Calculated properties

Crystal	experiment	Functional	DMFT instantaneous local magnetic moment [μB]	Long-time local moment from DMFT [μB]	DMFT gap in the paramagnetic phase [eV]
perovskite calcium ruthenium trioxide	band gap 0 eV (a metal, no gap)	r²SCAN+DMFT at 600 K, paramagnetic	1.86	1.24	0.0